Calculated properties

hybrid DFT (HSE06) predicts that trigonal CsRbLiGaH$_{6}$ (P3m1) has a calculated smallest direct gap of 2.525 eV.

DFT (r2SCAN) gives tetragonal AlB$_{2}$N$_{3}$ (I$\bar{4}$m2) (at a pressure of 12 GPa) a calculated smallest direct gap of 4.195 eV.